Calculated properties

Formula & Space group & System & Functional & Remark & Result \\
\hline
Zn$_{2}$AlCr$_{3}$S$_{8}$ & R-3m, #166 & - & r2SCAN & - & electron mass (in the ab plane) 0.65 m_e; electron mass (along c) 1.4 m_e \\
Hf$_{3}$ZrO$_{8}$ & P-1, #2 & oxygen self-interstitial, in the growth regime where the defect forms most readily & r²SCAN with HSE06 band edges & - & formation energy with Fermi level at valence band top (charge +2) 1.20 eV; formation energy with Fermi level at valence band top (charge +1) 1.87 eV; formation energy with Fermi level at valence band top (charge 0) 2.86 eV; formation energy with Fermi level at valence band top (charge -1) 5.42 eV; formation energy with Fermi level at valence band top (charge -2) 7.44 eV \\
amorphous Ge21Sb18Se61 & - & - & a learned potential & - & density 4.618 g/cm³; number density 32.584 atoms/nm³; mean coordination 2.687 \\
CaRuRhSi$_{2}$ & I-4m2, #119 & - & r²SCAN, quasi-harmonic to first order & - & thermal expansion along c at 300 K by r2SCAN 12.3 10⁻⁶/K \\
Tl5TiF9 & Pmc21 & (120) surface & r2SCAN & perhaps lowered by a distortion & surface energy 0.2 J/m2 \\
YPtZn$_{11}$ & C2/m, #12 & - & r2SCAN & - & field gradient Vzz (Y) -2.44 ×10²¹ V/m²; field gradient's asymmetry (Y) 0.00 \\
C15H14Cl2CuN6O2 & P-1 & - & r²SCAN+rVV10 & - & site moments (Cu) 0.60 μB \\
CsCdAsSe$_{3}$ & P2$_{1}$/c, #14 & barium substitutional on cesium, in the growth regime where the defect forms most readily & r²SCAN+rVV10 with HSE06 band edges & - & formation energy with Fermi level at valence band top (charge +1) -0.11 eV; formation energy with Fermi level at valence band top (charge 0) 1.63 eV; formation energy with Fermi level at valence band top (charge -1) 2.96 eV \\